formula	symmetry	functional	shortest Si–S distance [Å]	shortest Y–S distance [Å]	shortest Ra–S distance [Å]
RaY2Si2S8	Cc, no. 9	r²SCAN	2.10	2.72	3.13